Computed values

| Crystal | Symmetry | System | Theory | Result |
|---|---|---|---|---|
| monoclinic GaV3O9 | C2/c | mobile electrons | r2SCAN + SOC | Seebeck coefficient at 600 K (doping 1e+18 per cm³) -747 μV/K; Seebeck coefficient at 600 K (doping 1e+19 per cm³) -549 μV/K; Seebeck coefficient at 600 K (doping 1e+20 per cm³) -351 μV/K; Seebeck coefficient at 600 K (doping 1e+21 per cm³) -154 μV/K |
| tetragonal ordered Mg0.2Cd0.8Se | I-4 | free holes | HSE06 + SOC | Seebeck coefficient at 600 K (doping 1e+18 per cm³) 622 μV/K; Seebeck coefficient at 600 K (doping 1e+19 per cm³) 425 μV/K; Seebeck coefficient at 600 K (doping 1e+20 per cm³) 235 μV/K; Seebeck coefficient at 600 K (doping 1e+21 per cm³) 93 μV/K |
| LaCuOTe | P4/nmm | holes | r2SCAN + SOC | Seebeck coefficient at 600 K (doping 1e+18 per cm³) 552 μV/K; Seebeck coefficient at 600 K (doping 1e+19 per cm³) 357 μV/K; Seebeck coefficient at 600 K (doping 1e+20 per cm³) 182 μV/K; Seebeck coefficient at 600 K (doping 1e+21 per cm³) 74 μV/K |
| hexagonal Al6(BO3)5F3 | P63/m | mobile electrons | r2SCAN + SOC | Seebeck coefficient at 600 K (doping 1e+18 per cm³) -518 μV/K; Seebeck coefficient at 600 K (doping 1e+19 per cm³) -322 μV/K; Seebeck coefficient at 600 K (doping 1e+20 per cm³) -142 μV/K |
| TlTbSe2 | R-3m | holes | HSE06 | Seebeck coefficient at 600 K (doping 1e+18 per cm³) 421 μV/K; Seebeck coefficient at 600 K (doping 1e+19 per cm³) 230 μV/K; Seebeck coefficient at 600 K (doping 1e+20 per cm³) 83 μV/K |
| Ba3SbBO3 | P63/mmc | holes | r2SCAN + SOC | Seebeck coefficient at 600 K (doping 1e+18 per cm³) 692 μV/K; Seebeck coefficient at 600 K (doping 1e+19 per cm³) 494 μV/K; Seebeck coefficient at 600 K (doping 1e+20 per cm³) 295 μV/K; Seebeck coefficient at 600 K (doping 1e+21 per cm³) 92 μV/K |
| rhombohedral BaMg2(PO4)2 | R-3 | mobile electrons | r2SCAN + SOC | Seebeck coefficient at 600 K (doping 1e+18 per cm³) -479 μV/K; Seebeck coefficient at 600 K (doping 1e+19 per cm³) -284 μV/K; Seebeck coefficient at 600 K (doping 1e+20 per cm³) -113 μV/K |
| tetragonal AgZn2GaS4 | I-42m | free holes | r2SCAN + SOC | Seebeck coefficient at 600 K (doping 1e+18 per cm³) 741 μV/K; Seebeck coefficient at 600 K (doping 1e+19 per cm³) 543 μV/K; Seebeck coefficient at 600 K (doping 1e+20 per cm³) 348 μV/K; Seebeck coefficient at 600 K (doping 1e+21 per cm³) 168 μV/K |